Computed values

| Crystal | Symmetry | Functional | Result |
|---|---|---|---|
| ordered Sn0.5Si0.5O2 | P21 | PBE | unit cell volume 221.7 Å³; number of atoms in the cell 12 |
| Na3CuSe2 | R-3c | r2SCAN+rVV10 | volume of the unit cell (hexagonal axes) 879.5 Å³; number of atoms in the cell 36 |
| vacancy-ordered double perovskite cesium zirconium iodide | - | r2SCAN | volume of the conventional unit cell 1655 Å³; number of atoms in the cell 36 |
| RbPSe3 | Immm | r2SCAN | conventional cell volume 635.4 Å³; number of atoms in the cell 20; volume per atom 31.77 Å³ |
| ordered Rb0.5Na0.5HoO2 | P-6m2 | r2SCAN | cell volume 122.1 Å³; number of atoms in the cell 8 |
| La2RuAlO6 | R-3 | r2SCAN | unit cell volume (hexagonal axes) 350.5 Å³; number of formula units Z 3 |
| tungsten | Fm-3m | PBE | volume of the unit cell (4 atoms) 65.83 Å³; volume per atom 16.46 Å³ |
| magnesium orthosilicate | P-3m1 | r2SCAN | conventional cell volume (14 atoms) 145.2 Å³ |